Computed values

DFT (PBE) run on WNi2Os3 [P21/m] finished: net magnetization = 0.00 μB per atom